Crystal & Symmetry & Method & Resistivity rise at 300 K [% per K] & Resistivity at 77 K [μΩ cm] & Resistivity of 8nm wire along best of three axes at 300 K [μΩ cm] & Current weighted mean free path at 300 K [nm] & Drude lifetime at 300 K [fs] & Electronic thermal conductivity by Wiedemann Franz at 300 K [W/(m K)] \\
\hline
orthorhombic HfY$_{3}$N$_{4}$ & Cmmm, #65 & DFT-r2SCAN & 0.47 & 1.0 & 33 & 13 & 13 & 48 \\